Simulation summary

1. Ba2PN3 (space group Cmcm): r2SCAN meta-GGA electric field gradient (EFG) V_zz at barium nuclei 12.8 ×10²¹ V/m², η_Q(Ba) 0.91, modulus of the barium nuclear quadrupole coupling e²Qq/h 73.2 MHz, highest nuclear quadrupole resonance frequency of barium 41.3 MHz, electric field gradient (EFG) V_zz at phosphorus nuclei -7.54 ×10²¹ V/m², η_Q(P) 0.37
2. AgIn5S8 (space group C2): r²SCAN+rVV10 electric field gradient (EFG) V_zz at silver nuclei 1.53 ×10²¹ V/m², η_Q(Ag) 0.51
3. Cs2NaCmBr6 (space group Fm-3m, No. 225): r²SCAN+rVV10 electric field gradient (EFG) V_zz at cesium nuclei 0.00 ×10²¹ V/m², electric field gradient (EFG) V_zz at sodium nuclei 0.00 ×10²¹ V/m², V_zz(Cm) 0.00 ×10²¹ V/m², electric field gradient (EFG) V_zz at bromine nuclei 6.66 ×10²¹ V/m², η_Q(Br) 0.00, modulus of the bromine nuclear quadrupole coupling e²Qq/h 49.7 MHz
4. AgC3O4N (space group Pbca, No. 61): r2SCAN meta-GGA electric field gradient (EFG) V_zz at silver nuclei -6.61 ×10²¹ V/m², η_Q(Ag) 0.58, electric field gradient (EFG) V_zz at nitrogen nuclei 2.36 ×10²¹ V/m², η_Q(N) 0.41, modulus of the nitrogen nuclear quadrupole coupling e²Qq/h 1.16 MHz, highest nuclear quadrupole resonance frequency of nitrogen 0.993 MHz
5. RbFeSeS (space group C2/m): r²SCAN+rVV10 electric field gradient (EFG) V_zz at selenium nuclei -12.1 ×10²¹ V/m², η_Q(Se) 0.56, electric field gradient (EFG) V_zz at sulfur nuclei -4.75 ×10²¹ V/m², η_Q(S) 0.11, modulus of the sulfur nuclear quadrupole coupling e²Qq/h 7.97 MHz, highest nuclear quadrupole resonance frequency of sulfur 3.99 MHz
6. RbGdCuS3 (space group Cmcm, No. 63): r²SCAN+rVV10 electric field gradient (EFG) V_zz at rubidium nuclei 2.23 ×10²¹ V/m², η_Q(Rb) 0.13, modulus of the rubidium nuclear quadrupole coupling e²Qq/h 7.19 MHz, highest nuclear quadrupole resonance frequency of rubidium 3.61 MHz, electric field gradient (EFG) V_zz at gadolinium nuclei 7.07 ×10²¹ V/m², η_Q(Gd) 0.11
7. FrAu (space group Cmcm, No. 63): r2SCAN meta-GGA electric field gradient (EFG) V_zz at francium nuclei -9.30 ×10²¹ V/m², η_Q(Fr) 0.52
8. Ca2Pt2InSn3 (space group Cm, No. 8): r2SCAN meta-GGA electric field gradient (EFG) V_zz at indium nuclei 9.41 ×10²¹ V/m², η_Q(In) 0.12, modulus of the indium nuclear quadrupole coupling e²Qq/h 176 MHz, highest nuclear quadrupole resonance frequency of indium 29.2 MHz
9. Ni3VSe2S2 (space group Cmm2, No. 35): r2SCAN meta-GGA electric field gradient (EFG) V_zz at sulfur nuclei -5.29 ×10²¹ V/m², η_Q(S) 0.02, modulus of the sulfur nuclear quadrupole coupling e²Qq/h 8.87 MHz, highest nuclear quadrupole resonance frequency of sulfur 4.44 MHz
10. Tl2InVBr6 (space group P-1, No. 2): r²SCAN+U+rVV10 electric field gradient (EFG) V_zz at thallium nuclei 3.28 ×10²¹ V/m², η_Q(Tl) 0.29, electric field gradient (EFG) V_zz at indium nuclei 3.27 ×10²¹ V/m², η_Q(In) 0.10, modulus of the indium nuclear quadrupole coupling e²Qq/h 61.0 MHz, highest nuclear quadrupole resonance frequency of indium 10.2 MHz
11. SrRh2SiAs (space group I4mm, No. 107): r2SCAN meta-GGA electric field gradient (EFG) V_zz at strontium nuclei -3.10 ×10²¹ V/m², η_Q(Sr) 0.00, modulus of the strontium nuclear quadrupole coupling e²Qq/h 22.9 MHz, highest nuclear quadrupole resonance frequency of strontium 3.81 MHz, electric field gradient (EFG) V_zz at rhodium nuclei -1.71 ×10²¹ V/m², η_Q(Rh) 0.88
12. Ba3CuAu3 (space group Imm2): r2SCAN meta-GGA electric field gradient (EFG) V_zz at copper nuclei 5.48 ×10²¹ V/m², η_Q(Cu) 0.05, modulus of the copper nuclear quadrupole coupling e²Qq/h 29.1 MHz, highest nuclear quadrupole resonance frequency of copper 14.6 MHz